| Crystal | Symmetry | Method | Result |
|---|---|---|---|
| AlAu10GaSr2 | P-4m2 | DFT-PBEsol | volume of the unit cell 268.6 Å³; number of formula units Z 1; volume per atom 19.18 Å³ |
| FeO2 | Pca2_1 | r²SCAN+U | volume of the unit cell 110.5 Å³; number of atoms in the cell 12 |
| Al3As2Ga5N6 | P3m1 | MACE-MPA-0 (machine-learned potential) | volume of the unit cell (16 atoms) 218.9 Å³ |
| hcp Y | P63/mmc | DFT-PBE | volume of the unit cell (2 atoms) 65.74 Å³ |